1. Pd5SbAs in P4/mmm: DFT-r2SCAN As quadrupolar coupling constant C_Q (absolute value) 16.6 MHz, max. NQR freq. (As) 8.29 MHz
2. C13H10Br2FNO in P-1, No. 2: r²SCAN+rVV10 N quadrupolar coupling constant C_Q (absolute value) 1.04 MHz, max. NQR freq. (N) 0.841 MHz, zz component of the F electric-field-gradient tensor in its principal axis system 27.1 ×10²¹ V/m², quadrupole asymmetry parameter for fluorine 0.22
3. AlLiS2 in Pna21, No. 33: DFT-r2SCAN Al quadrupolar coupling constant C_Q (absolute value) 0.596 MHz, max. NQR freq. (Al) 0.173 MHz
4. Ga6GeIn12 in R-3, No. 148: DFT-r2SCAN Ge quadrupolar coupling constant C_Q (absolute value) 28.1 MHz, max. NQR freq. (Ge) 4.69 MHz
5. BiCdRbSe3 in P21/m, No. 11: r²SCAN+rVV10 Bi quadrupolar coupling constant C_Q (absolute value) 155 MHz, max. NQR freq. (Bi) 25.9 MHz, zz component of the Cd electric-field-gradient tensor in its principal axis system 3.62 ×10²¹ V/m², quadrupole asymmetry parameter for cadmium 0.92
6. F6NO2Ru in Cmmm, No. 65: r²SCAN+rVV10 N quadrupolar coupling constant C_Q (absolute value) 0.190 MHz, max. NQR freq. (N) 0.171 MHz, zz component of the O electric-field-gradient tensor in its principal axis system 12.9 ×10²¹ V/m², quadrupole asymmetry parameter for oxygen 0.01, O quadrupolar coupling constant C_Q (absolute value) 7.96 MHz, max. NQR freq. (O) 2.39 MHz
7. GaMn4Mo in F-43m, No. 216: DFT-r2SCAN Mn quadrupolar coupling constant C_Q (absolute value) 29.5 MHz, max. NQR freq. (Mn) 8.31 MHz, zz component of the Ga electric-field-gradient tensor in its principal axis system -0.98 ×10²¹ V/m², quadrupole asymmetry parameter for gallium 0.00, Ga quadrupolar coupling constant C_Q (absolute value) 4.07 MHz, max. NQR freq. (Ga) 2.03 MHz
8. CdF6LiNa2 in P21/c, No. 14: DFT-r2SCAN Li quadrupolar coupling constant C_Q (absolute value) 0.166 MHz, max. NQR freq. (Li) 0.088 MHz, zz component of the Cd electric-field-gradient tensor in its principal axis system -8.48 ×10²¹ V/m², quadrupole asymmetry parameter for cadmium 0.45
9. BaCsF6Hg in Imma, No. 74: DFT-r2SCAN Ba quadrupolar coupling constant C_Q (absolute value) 76.3 MHz, max. NQR freq. (Ba) 39.2 MHz
10. Sr2Pd4In5 in Fmmm: DFT-r2SCAN Pd quadrupolar coupling constant C_Q (absolute value) 53.0 MHz, max. NQR freq. (Pd) 15.9 MHz
11. Ba2CuGa6Rh in R-3m, No. 166: DFT-r2SCAN Ga quadrupolar coupling constant C_Q (absolute value) 34.8 MHz, max. NQR freq. (Ga) 17.7 MHz
12. CrGaRh6 in P4/mmm, No. 123: DFT-r2SCAN Ga quadrupolar coupling constant C_Q (absolute value) 2.35 MHz, max. NQR freq. (Ga) 1.17 MHz
13. Ca2Pd4Zn5 in Fmmm, No. 69: DFT-r2SCAN Pd quadrupolar coupling constant C_Q (absolute value) 24.2 MHz, max. NQR freq. (Pd) 6.61 MHz
14. Au2Ga2Zn in P63/mmc, No. 194: DFT-r2SCAN Ga quadrupolar coupling constant C_Q (absolute value) 7.94 MHz, max. NQR freq. (Ga) 3.97 MHz
15. Ba2Ga6NiRh in R-3m, No. 166: DFT-r2SCAN Ga quadrupolar coupling constant C_Q (absolute value) 43.7 MHz, max. NQR freq. (Ga) 22.0 MHz
16. Ru2ZnAl3 in P4/mmm: DFT-r2SCAN Zn quadrupolar coupling constant C_Q (absolute value) 19.6 MHz, max. NQR freq. (Zn) 5.87 MHz